[DFT (PBEsol)] zinc blende HgTe: volume of the unit cell (8 atoms) = 275.8 Å³
[PET-OMAD-S (machine-learned potential)] Hf2ZnC (space group Cmcm): unit cell volume (Z = 4) = 244.9 Å³, volume per atom = 15.31 Å³
[DFT (r2SCAN)] SrAg2PuF8 (space group Pmmm): conventional cell volume = 185.2 Å³, number of atoms in the cell = 12, volume per atom = 15.43 Å³
[MS-PBEl] ζ′-Au5Sn: unit cell volume (hexagonal axes, Z = 3) = 322.1 Å³
[r2SCAN+rVV10] AuSnGeAs (space group R3m): cell volume (hexagonal axes, Z = 3) = 302.4 Å³
[DFT (LDA)] PbSnPAs (space group R3m): volume of the conventional unit cell (hexagonal axes) = 371.7 Å³, number of formula units Z = 3
[SevenNet-l3i5 (machine-learned potential)] half-Heusler ScPtSb: volume of the conventional unit cell = 261.4 Å³, number of formula units Z = 4
[DFT (PBEsol)] Th3ZrTiN5 (space group Cm): cell volume = 282.6 Å³, number of formula units Z = 2
[DFT (PBEsol)] ScAg2Al3 (space group P6/mmm): cell volume V = 105.6 Å³, number of atoms in the cell = 6
[r2SCAN+rVV10] rock salt InN: cell volume V (Z = 4) = 100.3 Å³
[hybrid DFT (HSE06)] Heusler MnCo2Sn (remark: doubtful): cell volume V = 239.3 Å³, number of formula units Z = 4
[PET-OMAD-S (machine-learned potential)] Ga2NbPO8 (space group P-4): unit cell volume = 217.9 Å³, number of atoms in the cell = 12, volume per atom = 18.16 Å³
[DFT (r2SCAN)] La2FeB10 (space group Pbam): unit cell volume = 273.3 Å³, number of atoms in the cell = 26
[rigid-ion Morse (force field)] Sn2GeSiO8 (space group Pmmm): volume of the unit cell = 124.3 Å³, number of atoms in the cell = 12
[DFT (r2SCAN)] MgTiNb2 (space group Fm-3m): volume of the unit cell (Z = 4) = 292.6 Å³
[HSEsol] Ti2Pt2NiCuAl2 (space group P-4m2): cell volume (8 atoms) = 110.0 Å³
[DFT (PBEsol)] YCu (space group Pm-3m): volume of the unit cell (Z = 1) = 40.15 Å³
[PBEsol+D3(BJ)-ATM] LuNbO4 (space group F-43m): unit cell volume = 729.5 Å³, number of formula units Z = 4
[DFT (PBEsol)] Ti4MoC4 (space group I4/m): unit cell volume (18 atoms) = 196.2 Å³, volume per atom = 10.90 Å³
[rigid-ion Morse (force field)] BaSrTiSnO6 (space group P4mm): volume of the conventional unit cell (10 atoms) = 131.1 Å³
[vdW-DF-C09] Cd3HgZn2Te6 (space group P3m1): unit cell volume = 393.2 Å³, number of atoms in the cell = 12
[r2SCANh] Ba2InNbO6 (space group Fm-3m): unit cell volume (Z = 4) = 568.4 Å³
[DFT (r2SCAN)] SiGe7 (space group P-43m): unit cell volume = 180.1 Å³, number of formula units Z = 1
[r2SCAN+rVV10] Pr4HgSe3 (space group I4/mmm): volume of the conventional unit cell (Z = 2) = 449.0 Å³